Calculated properties

- Pb4Te3Se in Pm-3m, cubic: GFN1-xTB (tight binding) unit-cell volume 234.2 Å³, number of formula units Z 1
- HfV8Mo2W in P3m1, trigonal: PBEsol unit-cell volume (Z = 1) 171.5 Å³, volume per atom 14.29 Å³
- RhCo3 in P-6m2, hexagonal: PBE unit-cell volume 47.67 Å³, number of formula units Z 1
- ZrN in P63/mmc: LAK unit-cell volume (Z = 2) 49.62 Å³, volume per atom 12.40 Å³
- Bi2SeS2 in Pnma, orthorhombic: rev-vdW-DF2 unit-cell volume (20 atoms) 522.0 Å³
- MgZnSc4N4F4 in F-43m, cubic: PBE unit-cell volume 744.4 Å³, number of formula units Z 4, volume per atom 13.29 Å³
- Y2ZnPd3 in R-3m, rhombohedral: r2SCAN unit-cell volume (hexagonal axes) 334.2 Å³, number of formula units Z 3
- ordered Sn0.125Ge0.125Si0.75 in P1, triclinic: PET-OMat-S (machine-learned potential) unit-cell volume 537.3 Å³, number of atoms in the cell 24, volume per atom 22.39 Å³
- Ca3Ni6GaB2 in R-3m, rhombohedral: r2SCAN unit-cell volume (hexagonal axes) 491.4 Å³, number of atoms in the cell 36, volume per atom 13.65 Å³
- Sr2NCl in R-3m, rhombohedral: LDA unit-cell volume (hexagonal axes) 259.2 Å³, number of atoms in the cell 12, volume per atom 21.60 Å³
- V2AuCu in P4/mmm: r2SCAN unit-cell volume (Z = 1) 55.13 Å³
- VO2F in P2_1/c, monoclinic: r2SCAN unit-cell volume 224.0 Å³, number of atoms in the cell 16
- BaCaPd4 in F-43m: r2SCAN unit-cell volume 484.8 Å³, number of formula units Z 4
- RaPtO2 in Cmcm: r2SCAN unit-cell volume (16 atoms) 330.7 Å³
- TiNb2NiSi4 in Pm, monoclinic: HSE06 unit-cell volume (8 atoms) 116.1 Å³
- PbHfF8 in P4/mmm, tetragonal: r2SCAN+rVV10 unit-cell volume (Z = 1) 134.5 Å³